Simulation summary

| Compound | Symmetry | Theory | Cell volume [Å³] | Number of formula units Z | Volume per atom [Å³] |
|---|---|---|---|---|---|
| pyrite-type OsS2 | Pa-3, no. 205 | OFR2 | 178.3 | 4 | 14.86 |